Simulation summary

With vdW-DF3-opt2, we obtain for WPdTe3Se [P3m1, No. 156] a cell volume V of 146.0 Å³ and a number of atoms in the cell of 6.

Calculations on Ca2AgSn [Fm-3m] with OFR2 yield a cell volume V (16 atoms) of 412.2 Å³.

With DFT (PBE), we obtain for Cd2SnS3 [P21/m, No. 11] a cell volume V (12 atoms) of 265.8 Å³.

Calculations on Mg2Cd3S5 [R-3m, No. 166] with r2SCAN meta-GGA yield a cell volume V (hexagonal axes) of 577.6 Å³, a number of formula units Z of 3 and a volume per atom of 19.25 Å³.

With EAM (force field), we obtain for Fe3Pd4Ni [I4/mmm, No. 139] a cell volume V of 212.9 Å³ and a number of formula units Z of 2.

Calculations on double perovskite Ba2ScNbO6 [Fm-3m] with optB88-vdW yield a cell volume V (Z = 4) of 568.4 Å³.

Calculations on Cs2Li3H5 [C2/m, No. 12] with r2SCAN meta-GGA yield a cell volume V of 343.9 Å³, a number of formula units Z of 2 and a volume per atom of 17.20 Å³.

Calculations on LiLuIn2 [Fm-3m, No. 225] with DFT (PBE) yield a cell volume V of 370.9 Å³ and a number of atoms in the cell of 16.